Crystal	Space group	System	Method	Remark	Net moment [μB per atom]
TiMnFePt	Pmmm	+1.2% uniaxial strain along [001]	DFT (r2SCAN)	doubtful	1.23
RuCsBr6	F-43m, cubic	-	r2SCAN+rVV10	-	0.00
MgSrGe	Pnma, orthorhombic	-	DFT (r2SCAN)	-	0.00
Co3Mg2O8	R-3m, rhombohedral	-	DFT (r2SCAN)	the magnetic order is undecided	0.23
RuCo2NiAl4	P4/mmm	-1.2% biaxial strain in the (100) plane	HSE03	-	0.20
Pd2GdO4	I4_1/a, tetragonal	-	DFT (r2SCAN)	the magnetic order is undecided	0.00
kieserite-type CoSO4·H2O	-	-	r2SCAN+U	-	0.00
C9H13ClCuN2O3	P2_1, monoclinic	-	r2SCAN+rVV10	-	0.03
Al2Pt3Mn	Imma, orthorhombic	-	DFT (r2SCAN)	-	0.00
Tl2Np3SnS8	R3m	-	r2SCAN+rVV10	-	0.00
trirutile VTa2O6	-	(001) biaxial strain, ε = +2%	r2SCANh	not the ground state	0.33
PuGa2Br5	Fmmm, orthorhombic	-	r2SCAN+rVV10	-	0.00